SmPd2Ge2 in I4/mmm, (001) surface, ending in Sm over Ge / r2SCAN meta-GGA / work function 2.7 eV
amorphous 75TiO₂-13SiO₂-12WO₃ (mol%) / r2SCAN+rVV10 (remark: a learned potential made the glass) / density 4.037 g/cm³ / Young's modulus 85.878 GPa / mean coordination of the cations 5.151 / mean bond length 1.887 Å / formation energy -3.068 eV/atom